First-principles data

According to DFT (r2SCAN), Cs3Ac(AsO4)2 in P-3m1 has an energy separation between the two highest valence bands of 0.00 eV.
At the DFT (r2SCAN) level, Ba₂P₂TeO₉ in P-1 shows an energy separation between the two highest valence bands of 0.08 eV.
According to DFT (r2SCAN), GaAuHf in F-43m has an energy separation between the two highest valence bands of 0.00 eV.
At the r2SCAN+rVV10 level, C14H18I2N2P2 in P21 shows an energy separation between the two highest valence bands of 0.00 eV.
At the r2SCAN+rVV10 level, C₁₅H₉NO₄S in P-1 shows an energy separation between the two highest valence bands of 0.15 eV.
According to r2SCAN+rVV10, C₁₄H₁₇N₃O₃ in P-1 has an energy separation between the two highest valence bands of 0.20 eV.
At the r2SCAN+rVV10 level, SiH3Te in P-1 shows an energy separation between the two highest valence bands of 2.05 eV.
At the r2SCAN+rVV10 level, C₁₄H₁₄Cl₂N₂O₄ in P-1 shows an energy separation between the two highest valence bands of 0.15 eV.
At the r2SCAN+rVV10 level, InAgBa₂Te₅ in Cmc2₁ shows an energy separation between the two highest valence bands of 0.09 eV.
According to DFT (r2SCAN), Sn₂Ni₂NbY in Pmn2₁ has an energy separation between the two highest valence bands of 0.00 eV.
At the DFT (r2SCAN) level, tetragonal potassium azide shows an energy separation between the two highest valence bands of 0.26 eV.
At the DFT (r2SCAN) level, Ni₄TiHf₂Sb₄ in I-42m shows an energy separation between the two highest valence bands of 0.23 eV.
At the r2SCAN+rVV10 level, Mg2AsI in R-3m shows an energy separation between the two highest valence bands of 0.00 eV.
According to DFT (r2SCAN), CsTh2(PO4)3 in C2/c has an energy separation between the two highest valence bands of 0.00 eV.
According to r2SCAN+rVV10, SnAg₂Rb₂Te₄ in Fmm2 has an energy separation between the two highest valence bands of 0.30 eV.
At the r2SCAN+rVV10 level, CdSrGeCl₆ in P4₂nm shows an energy separation between the two highest valence bands of 0.00 eV.
According to DFT (r2SCAN), PbTlLiO₄ in Imma has an energy separation between the two highest valence bands of 0.05 eV.
At the r2SCAN+rVV10 level, KAtCl₄ in I4/mcm shows an energy separation between the two highest valence bands of 0.00 eV.
At the DFT (r2SCAN) level, ScYBa₂O₅ in Cmc2₁ shows an energy separation between the two highest valence bands of 0.00 eV.
At the r2SCAN+rVV10 level, Sn₂CaGeTe₄ in P2/m shows an energy separation between the two highest valence bands of 1.19 eV.
At the DFT (r2SCAN) level, Cu₃Na₂CsP₂ in R-3m shows an energy separation between the two highest valence bands of 0.00 eV.
At the r2SCAN+rVV10 level, MgCa₃Br₆Cl₂ in C2/m shows an energy separation between the two highest valence bands of 0.03 eV.
According to DFT (r2SCAN), scandium pyrogermanate in Fd-3m has an energy separation between the two highest valence bands of 0.00 eV.
At the DFT (r2SCAN) level, zirconium tungstate in P2₁3 shows an energy separation between the two highest valence bands of 0.00 eV.